formula; space group; functional; harmonic heat capacity at 298 K by r2SCAN [J/(mol K)]
tetragonal La3Ta2N6; I4/mmm, No. 139; r2SCAN, harmonic, at constant volume; 222
monoclinic CsSc4Se6; P2/m, No. 10; r2SCAN, harmonic, at constant volume; 261
tetragonal Na2Au; I4/mcm, No. 140; r2SCAN, harmonic, at constant volume; 72.6
CsPaO3; Pm-3m; r2SCAN, harmonic, at constant volume; 110.0